rev-vdW-DF2 run on orthorhombic GaBNAs [Cmm2, No. 35] finished: cell volume = 142.9 Å³, number of formula units Z = 2
DFT (PBEsol) run on SiGeC2 [P-4m2] finished: conventional cell volume = 44.37 Å³, number of atoms in the cell = 4
AM05 run on trigonal Hg3Zn5S7Se [P3m1, No. 156] finished: conventional cell volume = 357.8 Å³, number of formula units Z = 1, volume per atom = 22.36 Å³
MACE-MPA-0 (machine-learned potential) run on tetragonal lanthanum oxytelluride (La2O2Te) [I4/mmm, No. 139] finished: unit cell volume (10 atoms) = 222.4 Å³, volume per atom = 22.24 Å³
PET-OMat-S (machine-learned potential) run on Hg3Be2Se4Te [R3m] finished: unit cell volume (hexagonal axes, 30 atoms) = 783.9 Å³
SG4 run on δ-AuSn [P63/mmc] finished: volume of the conventional unit cell (Z = 2) = 89.57 Å³
r2SCAN+rVV10 run on ScSCl [Pmmn] finished: conventional cell volume = 137.7 Å³, number of atoms in the cell = 6, volume per atom = 22.95 Å³
DFT (PBEsol) run on LaCu3 [R-3m] finished: volume of the unit cell (hexagonal axes, 12 atoms) = 216.6 Å³
r2SCAN meta-GGA run on monoclinic copper germanate (CuGeO3) [P21/c, No. 14] finished: cell volume (20 atoms) = 206.2 Å³
DFT (PBEsol) run on WAlS4 [C2/m] finished: unit cell volume (Z = 4) = 424.0 Å³, volume per atom = 17.67 Å³
r2SCAN meta-GGA run on BiVO4 [P4/nbm] finished: unit cell volume (Z = 2) = 151.2 Å³
r2SCAN+rVV10 run on MgGeF6 [R-3] finished: unit cell volume (hexagonal axes) = 273.6 Å³, number of formula units Z = 3
DFT (PBEsol) run on hcp cobalt [P63/mmc, No. 194] finished: unit cell volume = 20.76 Å³, number of atoms in the cell = 2, volume per atom = 10.38 Å³
GFN1-xTB (tight binding) run on orthorhombic zinc gallate (ZnGa2O4) [Imma, No. 74] finished: cell volume V = 316.8 Å³, number of formula units Z = 4
r2SCAN meta-GGA run on NaCa2GaO4 [I-42m] finished: unit-cell volume (16 atoms) = 235.0 Å³
MACE-MPA-0 (machine-learned potential) run on Ge3SiC [Cm] finished: volume of the unit cell (Z = 4) = 347.2 Å³
DFT (PBE) run on Si2GeSn [P3m1] finished: conventional cell volume = 196.3 Å³, number of formula units Z = 2, volume per atom = 24.54 Å³
MACE-MPA-0 (machine-learned potential) run on hexagonal calcium orthogermanate (Ca2GeO4) [P63mc, No. 186] finished: conventional cell volume = 213.9 Å³, number of formula units Z = 2
HSE06 hybrid DFT run on tetragonal Al2AsP [P-4m2, No. 115] finished: cell volume V = 86.72 Å³, number of formula units Z = 1, volume per atom = 21.68 Å³
r2SCAN+D4 run on orthorhombic (SF2)(SO2F2) [Cmm2, No. 35] finished: volume of the unit cell = 255.0 Å³, number of atoms in the cell = 16, volume per atom = 15.94 Å³
r2SCAN meta-GGA run on tetragonal Ca2Au4Zn3Al [P-4m2, No. 115] finished: unit cell volume (10 atoms) = 201.0 Å³
DFT (PBEsol) run on tetragonal SrFeCoP2 [I-4m2, No. 119] finished: volume of the conventional unit cell = 158.5 Å³, number of formula units Z = 2, volume per atom = 15.85 Å³
PET-OMAD-S (machine-learned potential) run on anticotunnite rubidium sulfide finished: volume of the unit cell = 408.8 Å³, number of formula units Z = 4
r2SCAN meta-GGA run on tetragonal RbBaHfTaO6 [P4/nmm, No. 129] finished: volume of the conventional unit cell (Z = 2) = 277.8 Å³